{"compound": "Rb2AmP4O12", "space_group": "I-4", "method": "r²SCAN", "E_hull [meV atom⁻¹]": 42, "cohesive energy (E_coh) [eV per atom]": 5.24, "theoretical density [g/cm3]": 4.06, "spin-orbit-corrected formation energy per atom [eV per atom]": -2.516}
{"compound": "Cr2SiO4", "space_group": "Fddd, No. 70", "method": "r2SCAN+U", "E_hull [meV atom⁻¹]": 90, "theoretical density [g/cm3]": 4.23}
{"compound": "FrBr4", "space_group": "P21/c, No. 14", "method": "r2SCAN+rVV10", "E_hull [meV atom⁻¹]": 0.0, "theoretical density [g/cm3]": 4.82, "spin-orbit-corrected formation energy per atom [eV per atom]": -0.863}
{"compound": "LiEuF3", "space_group": "Pm-3m, No. 221", "method": "r²SCAN", "E_hull [meV atom⁻¹]": 36, "cohesive energy (E_coh) [eV per atom]": 4.97, "theoretical density [g/cm3]": 6.43}
{"compound": "Ni3(PO4)2", "space_group": "Cmce, No. 64", "method": "r2SCAN+U", "E_hull [meV atom⁻¹]": 23, "theoretical density [g/cm3]": 4.83}
{"compound": "La2AlTe", "space_group": "Cmcm, No. 63", "method": "r2SCAN+rVV10", "E_hull [meV atom⁻¹]": 36, "cohesive energy (E_coh) [eV per atom]": 4.80, "theoretical density [g/cm3]": 5.60, "spin-orbit-corrected formation energy per atom [eV per atom]": -1.117}
{"compound": "C20H16O2", "space_group": "P-1, No. 2", "method": "r2SCAN+rVV10", "E_hull [meV atom⁻¹]": 198, "cohesive energy (E_coh) [eV per atom]": 5.26, "theoretical density [g/cm3]": 1.42}
{"compound": "BaBi2Nb2O9", "space_group": "Cmc21, No. 36", "method": "r²SCAN", "E_hull [meV atom⁻¹]": 0.0, "cohesive energy (E_coh) [eV per atom]": 5.69, "theoretical density [g/cm3]": 7.31, "spin-orbit-corrected formation energy per atom [eV per atom]": -2.407}
{"compound": "Pb2ZrF8", "space_group": "Pnma, No. 62", "method": "r²SCAN", "E_hull [meV atom⁻¹]": 4, "cohesive energy (E_coh) [eV per atom]": 4.94, "theoretical density [g/cm3]": 7.16, "spin-orbit-corrected formation energy per atom [eV per atom]": -3.194}
{"compound": "SrFeO3", "space_group": "C2221", "method": "r2SCAN+U", "E_hull [meV atom⁻¹]": 47, "theoretical density [g/cm3]": 5.26, "measured": "SrFeO3 (perovskite, Pm-3m): density 5.488 g/cm³ (from unit-cell volume)"}
{"compound": "α-AgVO3", "method": "r²SCAN", "E_hull [meV atom⁻¹]": 5, "cohesive energy (E_coh) [eV per atom]": 5.06, "theoretical density [g/cm3]": 4.76, "measured": "AgVO3 (orthorhombic): density 5200 kg/m³"}
{"compound": "Pb2SnF8", "space_group": "C2/m", "method": "r²SCAN", "E_hull [meV atom⁻¹]": 0.0, "cohesive energy (E_coh) [eV per atom]": 4.11, "theoretical density [g/cm3]": 6.20, "spin-orbit-corrected formation energy per atom [eV per atom]": -2.590}
{"compound": "C13H11N3O2", "space_group": "Cc, No. 9", "method": "r2SCAN+rVV10", "E_hull [meV atom⁻¹]": 339, "cohesive energy (E_coh) [eV per atom]": 5.05, "theoretical density [g/cm3]": 1.47}
{"compound": "KMoOCl4", "space_group": "P21/c, No. 14", "method": "r2SCAN+U+rVV10", "E_hull [meV atom⁻¹]": 0.0, "theoretical density [g/cm3]": 2.88}
{"compound": "zinc blende GeSi", "method": "r²SCAN", "E_hull [meV atom⁻¹]": 13, "cohesive energy (E_coh) [eV per atom]": 4.26, "theoretical density [g/cm3]": 3.92}
{"compound": "CaV4S8", "space_group": "Cm, No. 8", "method": "r²SCAN", "E_hull [meV atom⁻¹]": 28, "cohesive energy (E_coh) [eV per atom]": 4.73, "theoretical density [g/cm3]": 3.10}
{"compound": "Sr6Sb3P", "space_group": "P21/c, No. 14", "method": "r2SCAN+rVV10", "E_hull [meV atom⁻¹]": 54, "cohesive energy (E_coh) [eV per atom]": 3.57, "theoretical density [g/cm3]": 3.97, "spin-orbit-corrected formation energy per atom [eV per atom]": -1.214}
{"compound": "MnPO4", "space_group": "C2/c, No. 15", "method": "r2SCAN+U", "E_hull [meV atom⁻¹]": 64, "theoretical density [g/cm3]": 3.07, "measured": "MnPO4 (purpurite, Pnma): density 3.4 g/cm³"}
{"compound": "BaCu(TeO3)2", "space_group": "C2/c", "method": "r2SCAN+U", "E_hull [meV atom⁻¹]": 24, "theoretical density [g/cm3]": 5.13, "spin-orbit-corrected formation energy per atom [eV per atom]": -1.600}
{"compound": "RbNaAl2Br8", "space_group": "R-3, No. 148", "method": "r2SCAN+rVV10", "E_hull [meV atom⁻¹]": 0.0, "cohesive energy (E_coh) [eV per atom]": 3.31, "theoretical density [g/cm3]": 3.52}
{"compound": "Sr2La6Cu3IrO16", "space_group": "C2/m, No. 12", "method": "r2SCAN+U", "E_hull [meV atom⁻¹]": 36, "theoretical density [g/cm3]": 7.10, "spin-orbit-corrected formation energy per atom [eV per atom]": -2.755}
{"compound": "Mg2MnWO6", "space_group": "P21/c, No. 14", "method": "r2SCAN+U", "E_hull [meV atom⁻¹]": 70, "theoretical density [g/cm3]": 5.95}
{"compound": "Ag2InSbS4", "space_group": "Pmn21", "method": "r2SCAN+rVV10", "E_hull [meV atom⁻¹]": 71, "cohesive energy (E_coh) [eV per atom]": 3.35, "theoretical density [g/cm3]": 5.05, "spin-orbit-corrected formation energy per atom [eV per atom]": -0.332}
{"compound": "Bi4V2O11", "space_group": "P2/c", "method": "r²SCAN", "E_hull [meV atom⁻¹]": 28, "cohesive energy (E_coh) [eV per atom]": 4.78, "theoretical density [g/cm3]": 7.54, "spin-orbit-corrected formation energy per atom [eV per atom]": -1.741}
{"compound": "C8H6N6O5", "space_group": "P-1", "method": "r2SCAN+rVV10", "E_hull [meV atom⁻¹]": 567, "cohesive energy (E_coh) [eV per atom]": 4.78, "theoretical density [g/cm3]": 1.77}
{"compound": "Cu3Ga3Te4Se2", "space_group": "C2, No. 5", "method": "r2SCAN+rVV10", "E_hull [meV atom⁻¹]": 17, "cohesive energy (E_coh) [eV per atom]": 3.46, "theoretical density [g/cm3]": 5.90, "spin-orbit-corrected formation energy per atom [eV per atom]": -0.377}
{"compound": "La2CoCrO6", "space_group": "R-3, No. 148", "method": "r2SCAN+U", "E_hull [meV atom⁻¹]": 0.0, "theoretical density [g/cm3]": 7.04}
{"compound": "Na8GeO6", "space_group": "P63cm, No. 185", "method": "r²SCAN", "E_hull [meV atom⁻¹]": 26, "cohesive energy (E_coh) [eV per atom]": 3.61, "theoretical density [g/cm3]": 2.76}
{"compound": "Mg2Al2Te2Se3", "space_group": "P-3m1, No. 164", "method": "r2SCAN+rVV10", "E_hull [meV atom⁻¹]": 3, "cohesive energy (E_coh) [eV per atom]": 3.73, "theoretical density [g/cm3]": 4.22, "spin-orbit-corrected formation energy per atom [eV per atom]": -1.034}
{"compound": "C18H17Cl2NO5", "space_group": "P1, No. 1", "method": "r2SCAN+rVV10", "E_hull [meV atom⁻¹]": 326, "cohesive energy (E_coh) [eV per atom]": 4.86, "theoretical density [g/cm3]": 1.53}
{"compound": "Ba3InSb3", "space_group": "Pnma, No. 62", "method": "r2SCAN+rVV10", "E_hull [meV atom⁻¹]": 0.0, "cohesive energy (E_coh) [eV per atom]": 3.65, "theoretical density [g/cm3]": 5.43, "spin-orbit-corrected formation energy per atom [eV per atom]": -1.125}
{"compound": "Ba2CeZrS6", "space_group": "P21/c, No. 14", "method": "r2SCAN+rVV10", "E_hull [meV atom⁻¹]": 10, "cohesive energy (E_coh) [eV per atom]": 5.52, "theoretical density [g/cm3]": 4.36}